DFT results

rVV10 gives KNO2 (#44) a volume of the unit cell (Z = 2) of 143.8 Å³.
r2SCAN+rVV10 gives Na3Ba2NpS6 (C2/m) a unit-cell volume (24 atoms) of 631.2 Å³.
r2SCAN predicts that Ta2NbV3 (#166) has a volume of the conventional unit cell (hexagonal axes) of 284.3 Å³, a number of atoms in the cell of 18 and a volume per atom of 15.80 Å³.
PBEsol predicts that RbIrS2 (#166) has a conventional cell volume (hexagonal axes) of 293.4 Å³ and a number of atoms in the cell of 12.
LDA gives RuIr2NbO8 (Imm2) a cell volume V of 254.8 Å³ and a number of formula units Z of 2.
r2SCAN predicts that perovskite KVF3 has a cell volume V (Z = 1) of 70.30 Å³ and a volume per atom of 14.06 Å³.
r2SCAN predicts that MnFe3Co2 (Pm) has a volume of the unit cell of 70.87 Å³, a number of formula units Z of 1 and a volume per atom of 11.81 Å³.
HSE06 predicts that GeSiO4 (#65) has a volume of the unit cell of 101.9 Å³ and a number of formula units Z of 2.